Task: estimate the PET-OMat-S (machine-learned potential) result for Ni2MnTl (Fm-3m).
Answer: unit-cell volume (16 atoms) 229.1 Å³

Q: What does DFT (r2SCAN) give for rhombohedral MnIrF6 (R-3)?
A: The unit-cell volume (hexagonal axes) is 299.0 Å³ and the number of formula units Z is 3.